Simulation summary

Compound; Symmetry; Theory; Remark; Result
Sn4S2SeTe; C2/m, #12; PET-OMat-S (machine-learned potential); -; "volume of the unit cell 440.2 Å³; number of atoms in the cell 16; volume per atom 27.51 Å³"
Ag2BaGeSe2Te2; Fmm2, #42; r²SCAN; -; "volume of the unit cell 955.2 Å³; number of formula units Z 4"
rock salt EuTe; Fm-3m, #225; r2SCAN+rVV10; -; volume of the unit cell (8 atoms) 275.5 Å³
NdCoSi3; I4mm; PBEsol; -; "volume of the unit cell 156.0 Å³; number of atoms in the cell 10; volume per atom 15.60 Å³"
TiAl3-type Pd3V; -; BLYP; "not the ground state; doubtful"; "volume of the unit cell 124.5 Å³; number of formula units Z 2"
Fe4DySi2; Pnnm, #58; r²SCAN; -; "volume of the unit cell 198.2 Å³; number of formula units Z 2; volume per atom 14.16 Å³"
GaZnTiMg; Pmmm, #47; vdW-DF-C09; -; "volume of the unit cell (Z = 1) 63.35 Å³; volume per atom 15.84 Å³"
PbAu2Pd4Ho; I4/mmm, #139; vdW-DF3-opt2; -; "volume of the unit cell 282.1 Å³; number of formula units Z 2"
GaGe3N5; Pm, #6; r²SCAN; -; "volume of the unit cell (54 atoms) 652.9 Å³; volume per atom 12.09 Å³"
GaTlGeTe3; Cmcm, #63; r2SCAN+rVV10; -; volume of the unit cell (Z = 4) 720.7 Å³
PdPt; P-6m2, #187; r²SCAN; -; volume of the unit cell (2 atoms) 30.41 Å³
Cu2AgO4; P2_1, #4; r²SCAN; -; volume of the unit cell (14 atoms) 154.0 Å³
CdS; Cmc2_1, #36; Stillinger-Weber (force field); -; "volume of the unit cell (8 atoms) 198.7 Å³; volume per atom 24.83 Å³"
fluorite-type NiSi2; -; revPBE; -; "volume of the unit cell 164.2 Å³; number of formula units Z 4"
MoTi2Ge2Si4; C222, #21; PBEsol; -; "volume of the unit cell 254.2 Å³; number of formula units Z 2; volume per atom 14.12 Å³"
K2NaTlBr6; P21/c; r2SCAN+rVV10; -; "volume of the unit cell 629.2 Å³; number of atoms in the cell 20; volume per atom 31.46 Å³"
O; I4/mmm, #139; rVV10; -; "volume of the unit cell 43.46 Å³; number of atoms in the cell 4"
Ag2Sr2AsPO8; Amm2, #38; HSE06; -; "volume of the unit cell (Z = 2) 414.0 Å³; volume per atom 14.79 Å³"
CoO; P63/mmc; r2SCAN+U; -; "volume of the unit cell 77.68 Å³; number of atoms in the cell 8; volume per atom 9.710 Å³"
HgCdBeTe3; Cm, #8; r²SCAN; -; "volume of the unit cell 366.4 Å³; number of atoms in the cell 12"
Hg5CdS6; Pm, #6; PBE+D3(BJ); -; "volume of the unit cell 312.3 Å³; number of formula units Z 1; volume per atom 26.03 Å³"
InAg4Mg3; R-3m, #166; vdW-DF2; -; "volume of the unit cell (hexagonal axes, 24 atoms) 494.0 Å³; volume per atom 20.58 Å³"
Al2S3; R-3c, #167; r²SCAN; -; "volume of the unit cell (hexagonal axes) 517.2 Å³; number of atoms in the cell 30"
Hg4Zn2Se3S3; P1, #1; PET-OMAD-S (machine-learned potential); -; "volume of the unit cell 295.3 Å³; number of atoms in the cell 12; volume per atom 24.61 Å³"
ZrBiLaBaO6; R3, #146; r²SCAN; -; volume of the unit cell (hexagonal axes, 30 atoms) 500.9 Å³
MgHg2STe2; Cm, #8; PBEsol; -; "volume of the unit cell (12 atoms) 366.9 Å³; volume per atom 30.57 Å³"
Al4IrCaSi2; P4/mmm, #123; r²SCAN; -; "volume of the unit cell 143.6 Å³; number of formula units Z 1"
SnMnN2; Pna2_1, #33; r2SCAN+rVV10; -; "volume of the unit cell (16 atoms) 222.6 Å³; volume per atom 13.91 Å³"
AlAuNb; P6_3/mmc, #194; r2SCAN-L; -; volume of the unit cell (6 atoms) 100.9 Å³
Al3BP4; P-43m, #215; vdW-DF-C09; -; "volume of the unit cell 147.3 Å³; number of atoms in the cell 8"
Pb2HfSnO6; Pmm2; SevenNet-l3i5 (machine-learned potential); -; volume of the unit cell (Z = 1) 143.9 Å³
Nb2Ta3Ti; Cmmm, #65; PBEsol; -; volume of the unit cell (12 atoms) 208.7 Å³